trigonal CaLaIn (space group P3m1, No. 156) by r2SCAN => average Bader volume of Ca 17.2 Å3, average Bader volume of La 29.8 Å3, average Bader volume of In 50.4 Å3
cubic K2TeCl6 (space group Fm-3m) by r2SCAN+rVV10 => modulus of rigidity 9.3 GPa, Young's modulus 24.1 GPa, Poisson's ratio 0.29, density 2.75 g/cm³, bulk modulus 18.9 GPa, A$_{U}$ 0.30 [experimental value: K2TeCl6 (phase not stated): density 2.645 g/cm³]
orthorhombic Hf$_{2}$ZrGa$_{3}$Al$_{6}$ (space group Fmmm, No. 69), at 4 GPa by r2SCAN => lattice parameter along the a axis 5.448 Å, lattice parameter b 8.940 Å, c 16.36 Å, density 6.830 g/cm³, average nearest-neighbour interatomic distance 2.721 Å, shortest Al nearest-neighbour distance 2.721 Å
monoclinic Ca$_{2}$ZnSnF$_{8}$ (space group P2/m, No. 10) by r2SCAN => stiffness coefficient c$_{44}$ 7.5 GPa, stiffness coefficient c$_{55}$ 24.5 GPa, stiffness coefficient c$_{66}$ 42.6 GPa, stiffness coefficient c$_{15}$ 1.6 GPa, stiffness coefficient c$_{25}$ 5.9 GPa, stiffness coefficient c$_{35}$ -1.0 GPa
monoclinic KLaPdO$_{3}$ (space group C2/m, No. 12), at 300 K by r2SCAN => third-order anharmonic force in classically sampled thermal configurations as a percent of the harmonic force 19, four-phonon percentage of the total scattering rate of heat-carrying phonons 9, percentage contribution of tunneling to thermal conductivity 8
Mg2Rh5GeB2 (space group P4/mbm) by r2SCAN => average Bader volume of Mg 5.3 Å3, average Bader volume of Rh 17.7 Å3, average Bader volume of Ge 12.8 Å3, average Bader volume of B 7.4 Å3
tetragonal CePt$_{2}$Ge$_{2}$ (space group P4/nmm, No. 129) by r2SCAN => ρ × λ (worst axis) 34.8 ×10⁻¹⁶ Ω m²
cubic MgO (space group Fm$\bar{3}$m, No. 225), defect pair of a Sc-for-Mg substitution and a B-for-Mg substitution (Sc$_{Mg}$–B$_{Mg}$) by PBE0 => association energy for B$_{Mg}$ (q = +1) + Sc$_{Mg}$ (q = +1) → (B$_{Mg}$-Sc$_{Mg}$) (q = +2) (positive means attraction) 0.11 eV, association energy for B$_{Mg}$ (q = 0) + Sc$_{Mg}$ (q = +1) → (B$_{Mg}$-Sc$_{Mg}$) (q = +1) (positive means attraction) 0.45 eV, association energy for B$_{Mg}$ (q = -1) + Sc$_{Mg}$ (q = +1) → (B$_{Mg}$-Sc$_{Mg}$) (q = 0) (positive means attraction) 0.89 eV, association energy for B$_{Mg}$ (q = -1) + Sc$_{Mg}$ (q = 0) → (B$_{Mg}$-Sc$_{Mg}$) (q = -1) (positive means attraction) 1.30 eV
zinc-blende BN, Be-for-B substitution (Be$_{B}$) by HSE06 => magnetic moment (q = -1) 0 μB
trigonal BaGeIrO$_{6}$ (space group P$\bar{3}$1c, No. 163) by r2SCAN => density 6.30 g/cm³, E$_{hull}$ (compound itself excluded from the hull) 22 meV atom⁻¹, energy of cohesion 5.05 eV atom⁻¹
NaLiZnP2O7 (space group P21/c) by r2SCAN => formation energy per atom -2.37 eV atom⁻¹
tetragonal Ti$_{3}$Ni$_{12}$Sb (space group P4/mmm, No. 123) by r2SCAN => average net Bader charge per Ti atom 1.46 e, average net Bader charge per Ni atom -0.39 e, average net Bader charge per Sb atom 0.28 e